Calculated properties

We ran DFT-r2SCAN on HfTiGa2 (I41md) and found that its 5d orbital population per Hf atom (occupied states) is 3.1, its centre of gravity of the occupied Hf 5d states with respect to the Fermi energy is -1.92 eV, its 3d orbital population per Ti atom (occupied states) is 2.8, its centre of gravity of the occupied Ti 3d states with respect to the Fermi energy is -1.17 eV, its 4s orbital population per Ga atom (occupied states) is 1.0 and its centre of gravity of the occupied Ga 4s states with respect to the Fermi energy is -6.83 eV. We ran DFT-r2SCAN on Sc2FeAl4Si2 (I4/mmm) and found that its 3p orbital population per Si atom (occupied states) is 3.2 and its centre of gravity of the occupied Si 3p states with respect to the Fermi energy is -3.01 eV. We ran DFT-r2SCAN on orthorhombic TiW (Pmmn) and found that its 3d orbital population per Ti atom (occupied states) is 2.9, its centre of gravity of the occupied Ti 3d states with respect to the Fermi energy is -1.39 eV, its 5d orbital population per W atom (occupied states) is 5.1 and its centre of gravity of the occupied W 5d states with respect to the Fermi energy is -2.17 eV. We ran r2SCAN+U on monoclinic MgVAs2O7 (P2_1/c) and found that its 3d orbital population per V atom (occupied states) is 3.0, its vanadium 3d band centre (filled states only, valence band top at zero) is -3.14 eV, its 4s orbital population per As atom (occupied states) is 1.0, its arsenic 4s band centre (filled states only, valence band top at zero) is -8.09 eV, its 4p orbital population per As atom (occupied states) is 1.4 and its arsenic 4p band centre (filled states only, valence band top at zero) is -5.35 eV. We ran r2SCAN+U on CrSnIrO6 (P42nm) and found that its 3d orbital population per Cr atom (occupied states) is 4.0, its chromium 3d band centre (filled states only, valence band top at zero) is -2.55 eV, its 5s orbital population per Sn atom (occupied states) is 0.6, its tin 5s band centre (filled states only, valence band top at zero) is -7.25 eV, its 5p orbital population per Sn atom (occupied states) is 0.8 and its tin 5p band centre (filled states only, valence band top at zero) is -5.22 eV. When tetragonal La2Pd5Ge2 (P4/mmm) is calculated with DFT-r2SCAN, the 4s orbital population per Ge atom (occupied states) is 1.3, the centre of gravity of the occupied Ge 4s states with respect to the Fermi energy is -9.20 eV, the 4p orbital population per Ge atom (occupied states) is 2.9 and the centre of gravity of the occupied Ge 4p states with respect to the Fermi energy is -3.18 eV. When tetragonal CaAuAl3 (I4mm) is calculated with DFT-r2SCAN, the 5d orbital population per Au atom (occupied states) is 9.6, the centre of gravity of the occupied Au 5d states with respect to the Fermi energy is -5.57 eV, the 3p orbital population per Al atom (occupied states) is 2.5 and the centre of gravity of the occupied Al 3p states with respect to the Fermi energy is -3.12 eV. We ran DFT-r2SCAN on L10 PdZn (P4/mmm) and found that its 4d orbital population per Pd atom (occupied states) is 9.6, its centre of gravity of the occupied Pd 4d states with respect to the Fermi energy is -3.38 eV, its 3d orbital population per Zn atom (occupied states) is 10 and its centre of gravity of the occupied Zn 3d states with respect to the Fermi energy is -7.53 eV. When trigonal PbUHfS6 (P-31c) is calculated with r2SCAN+rVV10, the 6s orbital population per Pb atom (occupied states) is 1.9, the lead 6s band centre (filled states only, valence band top at zero) is -7.20 eV, the 6p orbital population per Pb atom (occupied states) is 1.4, the 6d orbital population per U atom (occupied states) is 2.9, the 5f orbital population per U atom (occupied states) is 2.7 and the uranium 5f band centre (filled states only, valence band top at zero) is -1.79 eV. We ran DFT-r2SCAN on Sr2P4O12·6H2O (P-1) and found that its 1s orbital population per H atom (occupied states) is 0.4, its hydrogen 1s band centre (filled states only, valence band top at zero) is -6.05 eV, its 3p orbital population per P atom (occupied states) is 1.1, its phosphorus 3p band centre (filled states only, valence band top at zero) is -5.23 eV, its 2p orbital population per O atom (occupied states) is 5.0 and its oxygen 2p band centre (filled states only, valence band top at zero) is -2.63 eV. When rhombohedral Rb4LaAc3S8 (R-3m) is calculated with r2SCAN+rVV10, the 4p orbital population per Rb atom (occupied states) is 6.0, the rubidium 4p band centre (filled states only, valence band top at zero) is -9.66 eV, the 5d orbital population per La atom (occupied states) is 1.7, the 4f orbital population per La atom (occupied states) is 0.2, the lanthanum 4f band centre (filled states only, valence band top at zero) is -0.42 eV and the 6d orbital population per Ac atom (occupied states) is 1.8. When orthorhombic La6InGa5 (Immm) is calculated with DFT-r2SCAN, the 5d orbital population per La atom (occupied states) is 2.2, the centre of gravity of the occupied La 5d states with respect to the Fermi energy is -1.88 eV, the 4f orbital population per La atom (occupied states) is 0.2, the centre of gravity of the occupied La 4f states with respect to the Fermi energy is -0.99 eV, the 5s orbital population per In atom (occupied states) is 1.2 and the centre of gravity of the occupied In 5s states with respect to the Fermi energy is -5.37 eV.